Calculated properties

crystal, space group, theory, DMC correction to E_coh [eV/atom]
Ba6SrBr14, R-3, "diffusion Monte Carlo on cohesion (with LDA's fixed nodes, against r²SCAN)", 0.08
Be3N2, P63/mmc, "diffusion Monte Carlo on cohesion (with LDA's fixed nodes, against r²SCAN)", -0.22
antifluorite Li2S, -, "diffusion Monte Carlo on cohesion (with LDA's fixed nodes, against r²SCAN+rVV10)", -0.04
cotunnite-type CaH2, Pnma, "diffusion Monte Carlo on cohesion (with LDA's fixed nodes, against r²SCAN)", -0.08